When InGaS3 (R32) is calculated with PET-MAD-S 1.6 (machine-learned potential), the cell volume (hexagonal axes) is 605.1 Å³ and the number of atoms in the cell is 30.

We ran DFT-PBEsol on NaAgPtH4 (I-4m2) and found that its cell volume (Z = 2) is 156.5 Å³.

When BaAuZnIn (R3m) is calculated with PET-MAD-S 1.6 (machine-learned potential), the cell volume (hexagonal axes, 12 atoms) is 332.7 Å³ and the volume per atom is 27.72 Å³.

When Al3AsSb2 (Imm2) is calculated with DFT-r2SCAN, the cell volume (Z = 2) is 325.9 Å³ and the volume per atom is 27.16 Å³.